DFT results

When Mn4Pd5Au (space group C2/m, no. 12) is calculated with r²SCAN, the energy above hull is 15 meV/atom, the cohesive energy is 4.17 eV/atom, the states at Fermi level is 0.18 per eV per atom, the unenhanced Sommerfeld coefficient is 4.2 mJ/(mol K²), the density is 10.46 g/cm³ and the formation energy with spin-orbit coupling is -0.490 eV/atom.